Formula & Space group & Case & Theory & Result & experimental value \\
\hline
HgSbP & P3m1, No. 156 & - & DFT-PBEsol & electronic density of states near the Fermi level (within about 0.4 eV) 0.331 states/eV per atom & - \\
PtPd$_{2}$Ge & Fmmm, No. 69 & - & DFT (r2SCAN) & D$_{calc}$ 13.3 g/cm³ & - \\
NiTi$_{2}$B$_{2}$ & P4/mbm, No. 127 & - & DFT (r2SCAN) & reflectance at 450 nm 52 %; reflectance at 550 nm 52 %; reflectance at 633 nm 47 %; reflectance at 650 nm 47 % & - \\
LaCuOS & Cmme & - & TPSS & calculated direct band gap 1.411 eV & LaCuOS (ZrCuSiAs type, P4/nmm): band gap 3.1 eV \\
chalcopyrite cadmium tin arsenide & - & - & r²SCAN+rVV10 & ΔH$_{f}$ -0.18 eV/atom & formation enthalpy -60.7 kJ/mol \\
AlZnHf$_{2}$ & Amm2, No. 38 & - & DFT (r2SCAN) & reflectance at 450 nm 37 %; reflectance at 550 nm 45 %; reflectance at 633 nm 47 %; reflectance at 650 nm 47 % & - \\
AlZn$_{2}$AuBa & I4mm, No. 107 & - & DFT (r2SCAN) & ρλ along the worst axis 24.3 ×10⁻¹⁶ Ω m² & - \\
ZnGa4P4S & R3m & - & DFT (r2SCAN) & D$_{calc}$ 4.120 g/cm³; average nearest-neighbour interatomic distance 2.337 angstrom; lattice parameter a 3.848 angstrom; cell parameter along the c axis 47.18 angstrom; average nearest-neighbor distance at the 4-coordinate Zn site 2.370 angstrom & - \\
GaBa$_{5}$(110) & P4/mmm, No. 123 & film thickness 11.7 Å & r²SCAN+SOC & electronic density of states near the Fermi level (within about 0.2 eV) 1.525 states/eV per atom & - \\
AlYCO & P6$_{3}$mc, No. 186 & - & DFT (r2SCAN) & D$_{calc}$ 4.47 g/cm³; formation energy with respect to competing phases 22 meV per atom; E$_{coh}$ 6.38 eV/atom & - \\
CuLuSrSeS$_{2}$ & Cmcm, No. 63 & - & r²SCAN shifted to the HSE06 gap & refractive index in the long-wavelength limit 2.45; high-frequency dielectric constant 5.98; refractive index at 589 nm 2.59; birefringence Δn at long wavelengths 0.078; 589 nm birefringence 0.098; direct absorption onset at α = 1 μm⁻¹ 2.96 eV & - \\
UCeBa$_{2}$O$_{6}$ & C2/m, No. 12 & - & r²SCAN+U & electron band mass 2.50 m0 & - \\